First-principles data

Calculations on Li3VS4 [I-42m] with DFT-r2SCAN yield a high-frequency dielectric constant ε∞ (r2SCAN) of 4.63.
With DFT-HSE06, we obtain for CsKNbCl6 [P-31c] a size of the largest magnetic moment inside any niobium atomic sphere of 0.64 μB.
Calculations on substitutional Tm on the Sr site (TmSr) in SrSc2F8 [C2/m] with r²SCAN with HSE06 band edges (remark: further charges may be stable) yield an E_ZPL (hole capture, initial charge 0) of 7.25 eV, a Franck–Condon shift for hole capture at charge 0 of 0.52 eV, a photoluminescence peak energy for radiative recombination of a valence-band hole with the defect in charge state 0 of 6.73 eV and a PL band width W(300 K) for hole capture by the 0 state of 0.39 eV.
With DFT-r2SCAN, we obtain for Na3Ag(CO3)2 [C2/m] a V/N of 11.7 Å³/atom.
With MACE-MPA-0 (machine-learned potential), we obtain for BaZn2Si [R3m] a lowest optical phonon frequency at Γ (imaginary shown as negative) of 69.14 cm-1.
Calculations on LiSeBr4 [P-1] with r²SCAN+rVV10 shifted to the HSE06 gap yield a refractive index at 589 nm for light polarized at 3° to a of 0.39, a n(589 nm) at 27° from c of 2.90 and a refractive index at 589 nm in a direction 16° from the b axis of 3.08.
Calculations on the interface between ScPd3 and germanium(111) with r²SCAN with HSE06 band edges (remark: this method failed its lab check) yield an n-type SBH of 0.69 eV and a p-type SBH of -0.04 eV.
Calculations on PtIn6Ge2O9 [Fm-3m] (at a temperature of 300 K) with DFT-r2SCAN yield a phonon thermal conductivity of 2.0 W/(m·K), an isotopically pure lattice thermal conductivity of 2.0 W/(m·K), a lattice thermal conductivity at a grain size of 100 nm of 1.6 W/(m·K), a phononic thermal diffusivity of 0.83 mm²/s, a volumetric heat capacity at constant volume of 2.37 MJ/(m³ K) and an anharmonic linewidth/frequency (heat-capacity-weighted, %) of 5.2.